NaLiAg2I4 in I-4 | r²SCAN+rVV10 | unit cell volume 572.5 Å³ | number of formula units Z 2 | volume per atom 35.78 Å³
LaMg2CrH8 in P-3m1 | r²SCAN | cell volume (12 atoms) 114.4 Å³ | volume per atom 9.530 Å³
Ga5N3As2 in R3m | r²SCAN | unit-cell volume (hexagonal axes) 463.9 Å³ | number of formula units Z 3 | volume per atom 15.46 Å³
NaLiPt4Al8 in P-3m1 | r²SCAN | volume of the unit cell 465.4 Å³ | number of atoms in the cell 28 | volume per atom 16.62 Å³
Ti8C4N in R-3m | r²SCAN | conventional cell volume (hexagonal axes, Z = 3) 474.2 Å³ | volume per atom 12.16 Å³
HfTi3C4 in Pm-3m | OFR2 | cell volume (8 atoms) 85.74 Å³
CoAl(BO3)2 in P2_1/c | r²SCAN | unit cell volume 157.2 Å³ | number of atoms in the cell 20
MnFe2Ni4Ga in Amm2 | r²SCAN | cell volume 188.6 Å³ | number of atoms in the cell 16 | volume per atom 11.79 Å³
SrLiBi in P-6m2 | r²SCAN+SOC | unit cell volume (3 atoms) 91.09 Å³
SrAl2ZrO6 in R32 | rigid-ion Morse (force field) | volume of the unit cell (hexagonal axes, Z = 3) 311.9 Å³
KGeTe3 in P-1 | r²SCAN+rVV10 | unit-cell volume 354.8 Å³ | number of atoms in the cell 10 | volume per atom 35.48 Å³
AgRu2Al3In in Amm2 | PBEsol | cell volume (Z = 4) 428.4 Å³